Calculated properties

DFT (r2SCAN) predicts that tetragonal tungsten bronze Ba3Ta5O15 has an energy above the convex hull of 0.0 meV per atom, a cohesive energy of 7.11 eV per atom, a density of states at the Fermi energy of 0.10 per eV per atom, a γ_bare of 5.8 mJ/(mol K²), a density of 8.13 g/cc and a formation enthalpy with spin-orbit coupling of -3.264 eV per atom. DFT (r2SCAN) predicts that Pd12AgSn3 [P4/mmm] has an energy above the convex hull of 23 meV per atom, a cohesive energy of 4.23 eV per atom, a density of states at the Fermi energy of 0.69 per eV per atom, a γ_bare of 26.1 mJ/(mol K²), a density of 11.37 g/cc and a formation enthalpy with spin-orbit coupling of -0.365 eV per atom. DFT (r2SCAN) gives rhombohedral Zr3Fe8Cu [R3m, No. 160] an energy above the convex hull of 73 meV per atom, a cohesive energy of 4.94 eV per atom, a density of states at the Fermi energy of 0.70 per eV per atom, a γ_bare of 19.8 mJ/(mol K²) and a density of 7.64 g/cc. DFT (r2SCAN) predicts that rhombohedral SrMg2Au2Zn2 [R-3m, No. 166] has an energy above the convex hull of 25 meV per atom, a cohesive energy of 2.64 eV per atom, a density of states at the Fermi energy of 0.44 per eV per atom, a γ_bare of 7.28 mJ/(mol K²), a density of 7.26 g/cc and a formation enthalpy with spin-orbit coupling of -0.518 eV per atom. DFT (r2SCAN) gives orthorhombic SrCaCuGe3 [Fmmm, No. 69] an energy above the convex hull of 13 meV per atom, a cohesive energy of 3.83 eV per atom, a density of states at the Fermi energy of 0.14 per eV per atom, a γ_bare of 1.98 mJ/(mol K²) and a density of 4.98 g/cc. DFT (r2SCAN) gives cubic SrRhGe [P213, No. 198] an energy above the convex hull of 49 meV per atom, a cohesive energy of 4.41 eV per atom, a density of states at the Fermi energy of 0.80 per eV per atom, a γ_bare of 5.67 mJ/(mol K²) and a density of 6.12 g/cc. DFT (r2SCAN) predicts that monoclinic Y6S5 [C2/m, No. 12] has an energy above the convex hull of 0.0 meV per atom, a cohesive energy of 5.66 eV per atom, a density of states at the Fermi energy of 0.43 per eV per atom, a γ_bare of 11.2 mJ/(mol K²) and a density of 4.64 g/cc. DFT (r2SCAN) gives orthorhombic CoSeS [Pmn21, No. 31] an energy above the convex hull of 22 meV per atom, a cohesive energy of 3.78 eV per atom, a density of states at the Fermi energy of 0.29 per eV per atom, a γ_bare of 2.01 mJ/(mol K²) and a density of 5.92 g/cc. DFT (r2SCAN) gives CaCo2B2N [I4/mmm] an energy above the convex hull of 74 meV per atom, a cohesive energy of 5.40 eV per atom, a density of states at the Fermi energy of 0.38 per eV per atom, a γ_bare of 5.40 mJ/(mol K²) and a density of 5.17 g/cc. DFT (r2SCAN) gives orthorhombic Ba7Al4Si9 [Fmm2, No. 42] an energy above the convex hull of 2 meV per atom, a cohesive energy of 4.01 eV per atom, a density of states at the Fermi energy of 0.32 per eV per atom, a γ_bare of 14.8 mJ/(mol K²) and a density of 3.90 g/cc. DFT (r2SCAN) predicts that monoclinic Ni5Rh2Pt2 [C2/m, No. 12] has an energy above the convex hull of 29 meV per atom, a cohesive energy of 5.10 eV per atom, a density of states at the Fermi energy of 0.95 per eV per atom, a γ_bare of 20.25 mJ/(mol K²), a density of 13.09 g/cc and a formation enthalpy with spin-orbit coupling of -0.043 eV per atom. DFT (r2SCAN) gives tetragonal NdRu2P2 [I4/mmm, No. 139] an energy above the convex hull of 0.0 meV per atom, a density of states at the Fermi energy of 0.38 per eV per atom, a γ_bare of 4.40 mJ/(mol K²) and a density of 8.03 g/cc. DFT (r2SCAN) gives tetragonal YAg2SnS4 [I-4m2, No. 119] an energy above the convex hull of 50 meV per atom, a cohesive energy of 4.04 eV per atom, a density of states at the Fermi energy of 0.24 per eV per atom, a γ_bare of 4.56 mJ/(mol K²), a density of 5.39 g/cc and a formation enthalpy with spin-orbit coupling of -0.914 eV per atom. DFT (r2SCAN) predicts that trigonal Ba14Rh3Ag6 [P3m1, No. 156] has an energy above the convex hull of 51 meV per atom, a cohesive energy of 2.89 eV per atom, a density of states at the Fermi energy of 0.65 per eV per atom, a γ_bare of 35.2 mJ/(mol K²) and a density of 5.10 g/cc. DFT (r2SCAN) gives Ca4AgZn3 [Pmm2] an energy above the convex hull of 7 meV per atom, a cohesive energy of 2.22 eV per atom, a density of states at the Fermi energy of 0.69 per eV per atom, a γ_bare of 12.96 mJ/(mol K²) and a density of 3.65 g/cc. DFT (r2SCAN) predicts that triclinic NaBa6 [P-1, No. 2] has an energy above the convex hull of 20 meV per atom, a cohesive energy of 1.90 eV per atom, a density of states at the Fermi energy of 0.82 per eV per atom, a γ_bare of 13.58 mJ/(mol K²) and a density of 3.16 g/cc.